First-principles data

InZnSr2N (P21/m, #11) by r²SCAN+rVV10 -> electron occupation of the 3d subshell per zinc atom 9.9, occupied Zn 3d band center relative to the Fermi level -7.32 eV, electron occupation of the 5s subshell per indium atom 1.7, occupied In 5s band center relative to the Fermi level -5.13 eV, electron occupation of the 5p subshell per indium atom 2.9, occupied In 5p band center relative to the Fermi level -1.32 eV
CsYGe2Cl8 (P-1) by r²SCAN+rVV10 -> electron occupation of the 5p subshell per cesium atom 6.0, centre of gravity of the occupied Cs 5p states with respect to the top of the valence band -6.40 eV, electron occupation of the 4d subshell per yttrium atom 1.6, electron occupation of the 4s subshell per germanium atom 1.9, centre of gravity of the occupied Ge 4s states with respect to the top of the valence band -5.10 eV, electron occupation of the 4p subshell per germanium atom 1.6
melilite-type V2ZnNa2O7 by DFT (r2SCAN) -> electron occupation of the 3d subshell per zinc atom 9.9, centre of gravity of the occupied Zn 3d states with respect to the top of the valence band -3.95 eV, electron occupation of the 3d subshell per vanadium atom 3.0, centre of gravity of the occupied V 3d states with respect to the top of the valence band -3.08 eV, electron occupation of the 2p subshell per oxygen atom 4.9, centre of gravity of the occupied O 2p states with respect to the top of the valence band -2.14 eV
C18H30Ni2O24Zn (C2, #5) by r²SCAN+U+rVV10 -> electron occupation of the 3d subshell per zinc atom 10, centre of gravity of the occupied Zn 3d states with respect to the top of the valence band -4.30 eV, electron occupation of the 3d subshell per nickel atom 8.2, centre of gravity of the occupied Ni 3d states with respect to the top of the valence band -2.10 eV, electron occupation of the 1s subshell per hydrogen atom 0.4, centre of gravity of the occupied H 1s states with respect to the top of the valence band -6.98 eV
Nd3NaGeS7 (P63, #173) by DFT (r2SCAN) -> electron occupation of the 5d subshell per neodymium atom 1.7, electron occupation of the 4s subshell per germanium atom 1.2, centre of gravity of the occupied Ge 4s states with respect to the top of the valence band -9.88 eV, electron occupation of the 4p subshell per germanium atom 2.1, electron occupation of the 3p subshell per sulfur atom 4.7, centre of gravity of the occupied S 3p states with respect to the top of the valence band -1.92 eV
C16H13NO5 (P-1) by r²SCAN+rVV10 -> electron occupation of the 2p subshell per nitrogen atom 1.8, centre of gravity of the occupied N 2p states with respect to the top of the valence band -8.42 eV
PtZrBa (P4/nmm, #129) by DFT (r2SCAN) -> electron occupation of the 5p subshell per barium atom 6.0, occupied Ba 5p band center relative to the Fermi level -14.05 eV, electron occupation of the 4d subshell per zirconium atom 3.2, occupied Zr 4d band center relative to the Fermi level -2.19 eV, electron occupation of the 5d subshell per platinum atom 9.0, occupied Pt 5d band center relative to the Fermi level -3.83 eV
In2Pd6P (P-62m, #189) by DFT (r2SCAN) -> electron occupation of the 4d subshell per palladium atom 9.3, occupied Pd 4d band center relative to the Fermi level -2.93 eV, electron occupation of the 5s subshell per indium atom 1.1, occupied In 5s band center relative to the Fermi level -6.17 eV, electron occupation of the 5p subshell per indium atom 2.0, occupied In 5p band center relative to the Fermi level -3.27 eV